crystal	space group	case	method	remark	result
inverse perovskite Yb3PbO	-	n-type carriers	r²SCAN with spin–orbit coupling	The undoped crystal's own electrons and holes change the coefficient by 10 μV/K or more up to 10²¹ per cm³ at 300 K, up to 10²¹ at 600 K and up to 10²¹ at 900 K, and the second set's often at heavier doping and lower temperature too. Those values hang on the overlap, and on giving electrons and holes the same relaxation time. r2SCAN can close a real gap	maximum power factor divided by relaxation time at room temperature 9.7 ×10¹⁰ W/(m K² s); maximum power factor divided by relaxation time at 600 K 32 ×10¹⁰ W/(m K² s); maximum power factor divided by relaxation time at 900 K 74 ×10¹⁰ W/(m K² s)
ZrSnO3	R-3, no. 148	n-type carriers	r²SCAN with spin–orbit coupling	-	thermopower S with 1e+18 carriers/cm³ at 600 K -772 uV/K; thermopower S with 1e+19 carriers/cm³ at 600 K -574 uV/K; thermopower S with 1e+20 carriers/cm³ at 600 K -375 uV/K; thermopower S with 1e+21 carriers/cm³ at 600 K -176 uV/K
BaBi2Te4	Cmcm, no. 63	-	r²SCAN+rVV10	-	elastic tensor component C44 9.3 GPa; elastic tensor component C55 18.3 GPa; elastic tensor component C66 30.8 GPa
U(P2S6)2	I4_1/a, no. 88	-	HSE06	-	calculated bandgap energy 2.6 eV